DFT results

r2SCAN+U predicts that Na3Li3Cr2F12 in Ia-3d (remark: the magnetic order is undecided) has a total magnetic moment of 6.0 μB/formula unit.
hybrid DFT (HSE06) gives delta-TaN in Fm-3m a total magnetic moment of 0.00 μB/formula unit.
DFT (r2SCAN) gives Li4TeO5 in P-1 a total magnetic moment of 0.00 μB/formula unit.
optB88-vdW predicts that AuMnV2O7 in C2, monoclinic (remark: another spin order may be lower) has a total magnetic moment of 4.00 μB/formula unit.
DFT (r2SCAN) predicts that TiMnCo2Rh2Al2 in P-4m2, tetragonal has a total magnetic moment of 5.01 μB/formula unit.
DFT (r2SCAN) gives FeCoRuGe in F-43m, cubic a total magnetic moment of 5.0 μB/formula unit.
DFT (PBEsol) gives In8PbSn2 in I4/mmm, tetragonal a total magnetic moment of 0.00 μB/formula unit.
DFT (r2SCAN) gives LaMgCu2 in R-3m a total magnetic moment of 0.00 μB/formula unit.
PBE+D3 predicts that Fe2(SeO3)3 in P63/m (remark: D3 may have made this false; in its own antiferromagnetic order) has a total magnetic moment of 0.00 μB/formula unit.
r2SCAN+U predicts that Na2SrUF8 in I-4m2, tetragonal has a total magnetic moment of 2.00 μB/formula unit.
DFT (r2SCAN) gives TmPd2Pb in Fm-3m (remark: 4f moments left out) a total magnetic moment of 0.00 μB/formula unit.
r2SCAN+U gives barium manganese carbonate in R-3, rhombohedral a total magnetic moment of 0.00 μB/formula unit.